{"compound": "Mg3CdHg2S6", "space_group": "C2/m", "method": "PBEsol", "volumetric mass density [g/cm3]": 4.517, "⟨d_NN⟩ [Å]": 2.376, "a-axis length [Å]": 6.815, "b [Å]": 11.80, "cell parameter along the c axis [Å]": 7.471, "β (conventional cell) [degrees]": 107.7}